tetragonal CuC8H16S4Br [I4, #79]; r²SCAN+rVV10; Cu 3d orbital occupancy per atom 9.8; normalized first moment of the occupied Cu 3d projected density of states about the VBM -1.33 eV; C 2p orbital occupancy per atom 3.2; H 1s orbital occupancy per atom 0.6; normalized first moment of the occupied H 1s projected density of states about the VBM -6.95 eV; S 3p orbital occupancy per atom 4.1
monoclinic C8H10N4O2 [P2_1/c, #14]; r²SCAN+rVV10; N 2p orbital occupancy per atom 3.7; normalized first moment of the occupied N 2p projected density of states about the VBM -5.01 eV
orthorhombic Ti3Rh5 [Cmmm, #65]; DFT-r2SCAN; Ti 3d orbital occupancy per atom 2.7; occupied Ti 3d band center relative to the Fermi level -2.73 eV; Rh 4d orbital occupancy per atom 8.3; occupied Rh 4d band center relative to the Fermi level -3.08 eV
MgSbO2Br [P21/m]; r²SCAN+rVV10; Sb 5s orbital occupancy per atom 1.6; normalized first moment of the occupied Sb 5s projected density of states about the VBM -6.85 eV; Sb 5p orbital occupancy per atom 1.5; normalized first moment of the occupied Sb 5p projected density of states about the VBM -4.48 eV; O 2p orbital occupancy per atom 5.2; normalized first moment of the occupied O 2p projected density of states about the VBM -4.08 eV
HfTiSn [P63/mmc]; DFT-r2SCAN; Hf 5d orbital occupancy per atom 3.2; occupied Hf 5d band center relative to the Fermi level -1.82 eV; Ti 3d orbital occupancy per atom 3.0; occupied Ti 3d band center relative to the Fermi level -1.48 eV; Sn 5s orbital occupancy per atom 1.3; occupied Sn 5s band center relative to the Fermi level -8.37 eV
Nb2S9 [P-1]; r²SCAN+rVV10; Nb 4d orbital occupancy per atom 4.0; normalized first moment of the occupied Nb 4d projected density of states about the VBM -3.23 eV; S 3p orbital occupancy per atom 4.2; normalized first moment of the occupied S 3p projected density of states about the VBM -3.90 eV
Sr2Pd6SiB [R-3m]; DFT-r2SCAN; Pd 4d orbital occupancy per atom 9.4; occupied Pd 4d band center relative to the Fermi level -3.21 eV; Si 3p orbital occupancy per atom 3.1; occupied Si 3p band center relative to the Fermi level -3.34 eV; B 2p orbital occupancy per atom 2.6; occupied B 2p band center relative to the Fermi level -4.03 eV
rhombohedral Rb2CeW3O12 [R-3m, #166]; DFT-r2SCAN; W 5d orbital occupancy per atom 3.0; normalized first moment of the occupied W 5d projected density of states about the VBM -4.35 eV; O 2p orbital occupancy per atom 4.8; normalized first moment of the occupied O 2p projected density of states about the VBM -2.37 eV
tetragonal Y2TaPt4Si3 [P-4m2, #115]; DFT-r2SCAN; Si 3p orbital occupancy per atom 3.0; occupied Si 3p band center relative to the Fermi level -4.10 eV
monoclinic NaTa(AsO4)2 [C2/m, #12]; DFT-r2SCAN; O 2p orbital occupancy per atom 4.9; normalized first moment of the occupied O 2p projected density of states about the VBM -2.94 eV
monoclinic Cs2Cd2Se2S [C2/m, #12]; r²SCAN+rVV10; Cs 5p orbital occupancy per atom 6.0; normalized first moment of the occupied Cs 5p projected density of states about the VBM -8.04 eV; Cd 4d orbital occupancy per atom 10; normalized first moment of the occupied Cd 4d projected density of states about the VBM -7.93 eV; Se 4p orbital occupancy per atom 5.2; normalized first moment of the occupied Se 4p projected density of states about the VBM -1.68 eV
rhombohedral La2YFe9 [R-3m, #166]; DFT-r2SCAN; La 5d orbital occupancy per atom 2.8; occupied La 5d band center relative to the Fermi level -2.16 eV; La 4f orbital occupancy per atom 0.2; occupied La 4f band center relative to the Fermi level -1.49 eV; Y 4d orbital occupancy per atom 2.2; occupied Y 4d band center relative to the Fermi level -2.43 eV
orthorhombic Ba8Bi3Sb2 [Cmmm, #65]; r²SCAN+rVV10; Sb 5s orbital occupancy per atom 1.8; occupied Sb 5s band center relative to the Fermi level -8.77 eV; Sb 5p orbital occupancy per atom 4.9; occupied Sb 5p band center relative to the Fermi level -2.01 eV
hexagonal Zr3Ti2In3 [P6_3/mcm, #193]; DFT-r2SCAN; Zr 4d orbital occupancy per atom 3.0; occupied Zr 4d band center relative to the Fermi level -1.23 eV; Ti 3d orbital occupancy per atom 2.8; occupied Ti 3d band center relative to the Fermi level -1.08 eV; In 5s orbital occupancy per atom 1.1; occupied In 5s band center relative to the Fermi level -5.79 eV
orthorhombic Y3Au2Zn2Si4 [Immm, #71]; DFT-r2SCAN; Si 3p orbital occupancy per atom 3.4; occupied Si 3p band center relative to the Fermi level -3.61 eV
Ti2MoSn [Cmcm]; DFT-r2SCAN; Sn 5p orbital occupancy per atom 3.1; occupied Sn 5p band center relative to the Fermi level -3.29 eV
trigonal Sr3Cu4As4 [P-3m1, #164]; DFT-r2SCAN; Cu 3d orbital occupancy per atom 9.7; occupied Cu 3d band center relative to the Fermi level -2.93 eV; As 4s orbital occupancy per atom 1.7; occupied As 4s band center relative to the Fermi level -10.91 eV; As 4p orbital occupancy per atom 4.5; occupied As 4p band center relative to the Fermi level -2.74 eV
trigonal Nb3Co4Ga2 [P-3m1, #164]; DFT-r2SCAN; Ga 4p orbital occupancy per atom 2.6; occupied Ga 4p band center relative to the Fermi level -3.60 eV
hexagonal BaHfAu2Ga2 [P-6m2, #187]; DFT-r2SCAN; Ga 4s orbital occupancy per atom 1.3; occupied Ga 4s band center relative to the Fermi level -6.82 eV; Ga 4p orbital occupancy per atom 2.8; occupied Ga 4p band center relative to the Fermi level -2.95 eV
K3Ac2PuS6 [C2/m]; r²SCAN+rVV10; K 3p orbital occupancy per atom 6.0; normalized first moment of the occupied K 3p projected density of states about the VBM -13.83 eV; Ac 6d orbital occupancy per atom 1.8; Ac 5f orbital occupancy per atom 0.5; normalized first moment of the occupied Ac 5f projected density of states about the VBM -3.03 eV; Pu 6d orbital occupancy per atom 2.0
orthorhombic ZrAuZn [Immm, #71]; DFT-r2SCAN; Zr 4d orbital occupancy per atom 3.4; occupied Zr 4d band center relative to the Fermi level -2.25 eV; Au 5d orbital occupancy per atom 9.6; occupied Au 5d band center relative to the Fermi level -5.31 eV; Zn 3d orbital occupancy per atom 9.9; occupied Zn 3d band center relative to the Fermi level -7.61 eV
RhGaAl4 [I41/amd]; DFT-r2SCAN; Rh 4d orbital occupancy per atom 8.6; occupied Rh 4d band center relative to the Fermi level -3.17 eV; Ga 4s orbital occupancy per atom 1.0; occupied Ga 4s band center relative to the Fermi level -6.99 eV; Ga 4p orbital occupancy per atom 2.6; occupied Ga 4p band center relative to the Fermi level -3.51 eV
Co2PdPtSi2 [P4mm]; DFT-r2SCAN; Si 3p orbital occupancy per atom 2.9; occupied Si 3p band center relative to the Fermi level -4.55 eV
Co3RhPt4 [Pmma]; DFT-r2SCAN; Co 3d orbital occupancy per atom 7.6; occupied Co 3d band center relative to the Fermi level -2.91 eV; Rh 4d orbital occupancy per atom 8.3; occupied Rh 4d band center relative to the Fermi level -3.03 eV; Pt 5d orbital occupancy per atom 9.0; occupied Pt 5d band center relative to the Fermi level -3.82 eV